* titanium aluminide in I41/amd, no. 141: r2SCAN reflectance at 450 nm 51 %, reflectance at 550 nm 55 %, reflectance at 633 nm 55 %, reflectance at 650 nm 55 %
* Mg2AgAu4Sn intermetallic in R-3m, no. 166: r2SCAN principal component of the electric field gradient at the magnesium site 0.36 ×10²¹ V/m², EFG asymmetry (Mg) 0.00, absolute value of eQV_zz/h at the magnesium nucleus 1.72 MHz, maximum magnesium nuclear quadrupole resonance (NQR) frequency 0.515 MHz, principal component of the electric field gradient at the silver site -1.06 ×10²¹ V/m², EFG asymmetry (Ag) 0.00
* potassium rhodium zinc hydride (KRhZnH6) in P312, no. 149: r2SCAN ab-plane effective electron mass 0.73 m_e, m_e* along c 1.2 m_e
* PbMnO(BO3) in Pnma, no. 62: r²SCAN+U electron effective mass m_n* (density of states) 1.4 m_e, conduction band effective density of states N_c at room temperature 4.1e+19 cm^-3, gap to the next-higher conduction band in the same spin channel 0.00 eV, energy offset to the CBM of the other spin channel 1.17 eV, m_h* 1.5 m_e, hole density-of-states effective mass 0.96 m_e
* erbium ruthenate in Fd-3m, no. 227: r²SCAN shifted to the HSE06 gap (remark: 4f levels left out) zero-frequency electronic refractive index 2.56, electronic contribution to the dielectric constant 6.57, index of refraction n for 589 nm light 2.86, threshold energy for direct absorption of 1 per micrometer 1.86 eV, calculated absorption onset energy minus bandgap 0.29 eV, threshold energy for direct absorption of 10 per micrometer 2.04 eV
* barium indium arsenide (BaIn2As2) in P2/m, no. 10: r2SCAN lattice thermal conductivity along the most conductive direction at room temperature (BTE, r2SCAN) 3.29 W/m·K
* rhombohedral InBO3(10-11) on top of monoclinic ScAl3N4(010) [wurtzite (11-20)]: r²SCAN+rVV10 work of interfacial separation 2.10 J/m2, minimum interfacial distance 1.48 Å, potential step due to the interface dipole 0.61 eV
* Cu2HgGeTeSe3 in Cm: r²SCAN + spin-orbit coupling (remark: The undoped crystal's own electrons and holes change the coefficient by 10 μV/K or more up to 10¹⁹ per cm³ at 300 K, up to 10²⁰ at 600 K and up to 10²⁰ at 900 K, and the second set's often at heavier doping and lower temperature too. Those values, of which some even have their sign reversed, hang on the overlap, and on giving electrons and holes the same relaxation time. r2SCAN can close a real gap. HSE06 gives these bands a gap of 0.38 eV) S (undoped, third-best conducting axis, 300 K) -19 uV/K, S (undoped, third-best conducting axis, 600 K) -26 uV/K, S (undoped, third-best conducting axis, 900 K) -30 uV/K